DFT-r2SCAN run on Ti3Ni4Sb4 (I-42m) finished: magnetic moment per atom = 0.00 μB per atom
DFT-PBEsol run on Hf2GeP (P63/mmc) finished: magnetic moment per atom = 0.00 μB per atom
r²SCAN+U+rVV10 run on WMoBr4Cl2 (C2/m) finished: magnetic moment per atom = 0.00 μB per atom
rev-vdW-DF2 run on lithium zirconium phosphide Li2ZrP2 (P-3m1) finished: magnetic moment per atom = 0.00 μB per atom